r²SCAN gives Ti2Ge [P-62m] a (1/ρ)(dρ/dT) at 300 K of 0.39 % per K, an electrical resistivity at 77 K of 3.7 micro-ohm cm, a lowest 8 nm nanowire resistivity among the three axes at 300 K of 22 micro-ohm cm, a 300 K current-weighted mean free path of conduction electrons of 6.8 nm, a transport relaxation time τtr (Drude model, 300 K) of 19 fs and an electronic thermal conductivity LσT at 300 K (Wiedemann–Franz) of 20 W/mK.

r2SCAN+rVV10 gives hexagonal Ta3AlC2(0001)/monoclinic Ni3Sn4(100) a shortest interatomic distance across the interface of 2.43 Å.

r2SCAN+rVV10 gives KAuTe [P63/mmc] a shear elastic modulus of 18 GPa and an elastic modulus of 47 GPa.

r²SCAN gives Co4Ga3Al [P4/mmm] a DOS(EF) of 0.30 per eV per atom.

r²SCAN gives Ba2ErCu3O6 [P4/mmm] a Néel temperature TN with the 4f magnetic moments neglected of 221 K, a magnetic ordering temperature in the mean-field approximation with 4f moments omitted of 379 K, a paramagnetic Curie temperature θp with 4f moments omitted of -331 K, an energy span of the magnon dispersion of 455 meV, a highest magnon speed of 140 km s⁻¹ and a spin-wave velocity along the slowest direction of 7.2 km s⁻¹.

r²SCAN gives a (10-10) slab of C14 Laves phase ScTc2 a surface formation energy of 2.26 J m⁻².

r2SCAN+rVV10 predicts that Ba6BiTe2At3 [C2/m] has a DOS(EF) of 0.43 per eV per atom.

CAM-B3LYP gives zinc blende BeTe (uniaxial strain ∥ [110]: -2.25%) a calculated direct band gap of 7.024 eV, an E_strain of 4.849 meV per atom and an applied uniaxial stress (σ > 0 for tension) of -2.869 GPa. Measurements on unstrained BeTe (zinc blende, F-43m) find a smallest direct gap of 4.1 eV (300 K, optical reflection).

N12 predicts that a neutral Ba-site vacancy (14-fold site) in Ba3InSe4Cl [I4/mcm] (36-atom supercell, elemental reference states) (remark: doubtful: it includes the strain energy of another functional's geometry) has a formation enthalpy of 6.30 eV.

r2SCAN+rVV10 gives Th6PSe3S2 [C2/m] an ωp of 4.35 eV, an rms Fermi velocity ⟨v_F²⟩^(1/2) of 5.56 ×10⁵ m/s, a product of resistivity and mean free path of 15.6 ×10⁻¹⁶ Ω m², an ωp,min of 3.96 eV, a maximum plasma energy ħω_p of 4.61 eV and a best-axis ρλ of 14.1 ×10⁻¹⁶ Ω m².

r²SCAN predicts that Sc4Ru5Ga [P4/mmm] has a dip position in the reflection spectrum of 590 nm and a dip reflectance of 34 %.

r2SCAN shifted to the HSE06 gap predicts that YAlO3 [Imma] has a direct absorption onset at α = 1 μm⁻¹ of 6.67 eV, a calculated blueshift of the absorption onset from the bandgap of 0.66 eV, a direct absorption onset at α = 10 μm⁻¹ of 7.43 eV, a direct optical absorption coefficient α at λ = 589 nm of 0.00 per μm and an ideal solar conversion efficiency of a 0.5 micron thick PV cell without phonon-assisted absorption of 0.0 %.

r2SCAN with spin–orbit coupling predicts that holes in Ni2In-type CaH2 [P63/mmc] has a Seebeck coefficient α for a doping density of 1e+18/cm³ at 300 K of 393 μV K⁻¹, a Seebeck coefficient α for a doping density of 1e+19/cm³ at 300 K of 201 μV K⁻¹ and a Seebeck coefficient α for a doping density of 1e+20/cm³ at 300 K of 57 μV K⁻¹.

r2SCAN with HSE06 band edges predicts that a Rh-site vacancy in orthorhombic LaRhO3 (optimal growth conditions for forming the defect) (remark: further charges may be stable) has a defect formation enthalpy with the Fermi energy at midgap of 0.53 eV.

MACE-MPA-0 (machine-learned potential) gives Na3ClBr2 [P-3m1] a min. optical phonon freq. at Γ (imag. as negative) of 55.89 cm-1.

HSE gives an Al atom occupying a Zr lattice site neighboring a Ti atom occupying a Hf lattice site in HfZrO4 [Pc] (ordered alloy structure) (remark: the host may rearrange around Al_Zr–Ti_Hf(+1)) a (+/0) CTL above the VBM of 0.58 eV and a (+/0) CTL below the CBM of 5.01 eV.

r2SCAN+rVV10 predicts that hcp Tl(10-10)/hexagonal GaN(11-20) has a shortest interatomic distance across the interface of 2.56 Å and an interface dipole potential of -0.921 eV.

r2SCAN+U shifted to the HSE06 gap predicts that VO2 [Pnma] has a calculated blueshift of the absorption onset from the bandgap of 0.26 eV, a direct absorption onset at α = 10 μm⁻¹ of 2.86 eV, a direct optical absorption coefficient α at λ = 589 nm of 0.00 per μm and an ideal solar conversion efficiency of a 0.5 micron thick PV cell without phonon-assisted absorption of 9.6 %.

r²SCAN gives Cs4KLiGa2F12 [R-3m] a mean Cs Bader volume of 33.9 Å3, a mean K Bader volume of 17.9 Å3, a mean Li Bader volume of 2.9 Å3, a mean Ga Bader volume of 6.5 Å3 and a mean F Bader volume of 15.2 Å3.

r²SCAN gives Cu2SiSe2S [Cmc21] an incompressibility of 77 GPa.

r²SCAN gives H at an interstitial site in TbThPd [P42/mcm] (remark: 4f moments left out) a binding energy of a single interstitial H atom of 0.90 eV, a volume change on inserting one H atom of 2.3 Å3 and a change in the cell's net magnetic moment due to a single hydrogen interstitial of -1.2 Bohr magnetons.

HSE gives Sr3MgAs6O18I2 [P3] a calculated direct band gap of 1.00 eV.

r2SCAN+rVV10 gives Ba2GaGeN [P21/m] a ρ of 5.39 g/cc, a formation energy with respect to competing phases of -38 meV per atom and a cohesive energy per atom of 4.06 eV/atom.

r2SCAN+rVV10 gives La6AsTe5 [C2/m] a second-order elastic constant C44 of 50.8 GPa, a second-order elastic constant C55 of 50.4 GPa, a second-order elastic constant C66 of 32.7 GPa, a second-order elastic constant C15 of -24.7 GPa, a second-order elastic constant C25 of 25.1 GPa and a second-order elastic constant C35 of 0.1 GPa.

PET-MAD-S 1.6 (machine-learned potential) gives Na2InGaS4 [I-42m] a C44 of 4.67 GPa and a ν (Hill average) of 0.396.

HSE gives NaAs [P212121] a heat of formation of -0.44 eV/atom. Experimentally, NaAs (P212121) has a formation enthalpy of -96.2 kJ/mol (single crystal, 298.15 K).

r2SCAN+rVV10 gives NaCl-type HoPo an ωp of 5.62 eV, an rms Fermi velocity ⟨v_F²⟩^(1/2) of 7.50 ×10⁵ m/s and a product of resistivity and mean free path of 12.5 ×10⁻¹⁶ Ω m².

Boltzmann equation in r2SCAN, with Te's mass set to 55.5 predicts that stannite Cu2ZnSiTe4 [I-42m] (temperature: 300, mass of: Te, mass: 55.5) has a relative coherence contribution to the lattice thermal conductivity at 300 K (BTE, r2SCAN, one element's mass changed) of 1.24 %, a r2SCAN BTE 4ph share of heat-carrying phonon scattering at T = 300 K with mass substitution on one element of 11.6 %, a Λ50 at 300 K (phonon BTE, r2SCAN, mass of one element changed) of 297.4 nm, a κL along a at 300 K (BTE, r2SCAN, one element's mass modified) of 8.77 W/mK, a phonon thermal conductivity along the b axis at T = 300 K from r²SCAN Boltzmann transport calculations with the mass of one atomic species modified of 8.77 W/mK and a κL along c at 300 K (r2SCAN BTE, mass of one atomic species changed) of 7.48 W/mK.

r²SCAN predicts that Rh6In2N [Fm-3m] has a mean net atomic charge of Rh from Bader analysis of -0.13 e, a mean net atomic charge of In from Bader analysis of 0.84 e and a mean net atomic charge of N from Bader analysis of -0.92 e.

r²SCAN gives Ti6ZnIn [Pm-3] a mean net atomic charge of Ti from Bader analysis of 0.57 e, a mean net atomic charge of Zn from Bader analysis of -1.64 e and a mean net atomic charge of In from Bader analysis of -1.75 e.

r²SCAN gives La2(SeO3)3 [Pnma] a second-order elastic constant C11 of 111 GPa, a second-order elastic constant C12 of 42.0 GPa, a second-order elastic constant C13 of 42.5 GPa, a second-order elastic constant C22 of 92.1 GPa, a second-order elastic constant C23 of 29.8 GPa and a second-order elastic constant C33 of 130 GPa.

r2SCAN+U shifted to the HSE06 gap gives MgV3O4F4 [Pm] a real part of the refractive index at 589 nm with the electric field 32° off the a axis of 1.95, a refractive index n along [010] at λ = 589 nm of 2.02 and a refractive index at 589 nm at 33° to the c axis of 2.65.